First-principles data

| crystal | symmetry | theory | me* [m0] |
|---|---|---|---|
| NaInGeS4 | Cmcm | r²SCAN+rVV10 | 0.29 |